First-principles data

According to r²SCAN+rVV10, TlOBr in R-3m, no. 166 has a total magnetic moment of 0.00 μB per formula unit.

According to r²SCAN, Mn2Co intermetallic in I4/mmm, no. 139 has a total magnetic moment of 0.00 μB per formula unit.

At the r²SCAN level, MgGa2SiN4 in I-42m shows a total magnetic moment of 0.00 μB per formula unit.

According to r²SCAN, the titanium molybdenum nitride TiMoN2 in P-6m2, no. 187 has a total magnetic moment of 0.00 μB per formula unit.

According to r²SCAN, PaBO4 in I41/amd, no. 141 has a total magnetic moment of 0.00 μB per formula unit.

According to r²SCAN, VH4O2ICl in Cm, no. 8 (remark: not the ground state) has a total magnetic moment of 3.00 μB per formula unit.

According to r²SCAN, MgFeRh4Al2 intermetallic in P4/mmm, no. 123 has a total magnetic moment of 4.46 μB per formula unit.

According to r²SCAN, CaIF in P4/nmm, no. 129 has a total magnetic moment of 0.00 μB per formula unit.

According to HSE, the potassium actinium tantalum oxide K3Ac2Ta3O12 in R-3, no. 148 has a total magnetic moment of 0.00 μB per formula unit.

At the r²SCAN+rVV10 level, the cerium yttrium arsenide CeYAs2 in R-3m, no. 166 shows a total magnetic moment of 0.89 μB per formula unit.

According to GGA-PBEsol, the cesium scandium manganese bromide CsScMnBr6 in P312, no. 149 (remark: another spin order may be lower) has a total magnetic moment of 5.00 μB per formula unit.

At the PBEsol+SOC level, TaFeNi2 intermetallic in P4/mmm, no. 123 shows a total magnetic moment of 0.81 μB per formula unit.

At the GGA-PBE level, VCr2As2I2 in C2/m, no. 12 (remark: another spin order may be lower) shows a total magnetic moment of 9.00 μB per formula unit.

At the r²SCAN level, the hafnium zirconium oxide HfZr3O8 in P-1, no. 2 shows a total magnetic moment of 0.00 μB per formula unit.

At the r²SCAN level, antiperovskite AlCe3C shows a total magnetic moment of 2.43 μB per formula unit.

At the GGA-PBE level, the lutetium tantalum oxide Lu4Ta2O11 in P-1, no. 2 shows a total magnetic moment of 0.00 μB per formula unit.

At the r²SCAN level, LiZr2S4 in P2/m shows a total magnetic moment of 0.00 μB per formula unit.

At the r²SCAN+rVV10 level, the aluminum vanadium telluride AlV2Te4 in Fd-3m, no. 227 shows a total magnetic moment of 5.00 μB per formula unit.

According to r²SCAN, HfZr intermetallic in Pmmm, no. 47 has a total magnetic moment of 0.00 μB per formula unit.

According to r²SCAN, Cs3InO3 in C2/m has a total magnetic moment of 0.00 μB per formula unit.

At the vdW-DF2 level, CsCl-type PuTe shows a total magnetic moment of 5.99 μB per formula unit.

According to r²SCAN, the yttrium gold germanide YAu2Ge2 in P4/nmm, no. 129 has a total magnetic moment of 0.00 μB per formula unit.

According to r²SCAN+D4, Pt3Bi5Se in P31m has a total magnetic moment of 0.00 μB per formula unit.

According to r²SCAN, Co2Rh intermetallic in I4/mmm, no. 139 has a total magnetic moment of 5.07 μB per formula unit.

At the HSE level, Co2Ag2Sn3 intermetallic in Amm2, no. 38 (remark: another spin order may be lower) shows a total magnetic moment of 3.38 μB per formula unit.

According to r²SCAN, the magnesium zinc molybdenum oxide MgZnMo2O8 in C2/m, no. 12 has a total magnetic moment of 0.00 μB per formula unit.

According to r²SCAN, the hafnium tantalum carbide Hf4Ta2C5 in C2/m, no. 12 has a total magnetic moment of 0.00 μB per formula unit.

According to r²SCAN, the calcium titanium telluride CaTi2Te5 in P2/c, no. 13 has a total magnetic moment of 0.00 μB per formula unit.

According to r²SCAN+U+rVV10, the rubidium potassium manganese chloride RbKMnCl4 in P21/m, no. 11 has a total magnetic moment of 0.00 μB per formula unit.

At the r²SCAN+rVV10 level, FeCo5Ga2 intermetallic in P4/mmm, no. 123 shows a total magnetic moment of 10.8 μB per formula unit.

According to LDA, TiWS3Te in P3m1, no. 156 has a total magnetic moment of 0.00 μB per formula unit.

At the r²SCAN+U+rVV10 level, the potassium copper rhodium bromide KCuRhBr6 in C2, no. 5 shows a total magnetic moment of 1.00 μB per formula unit.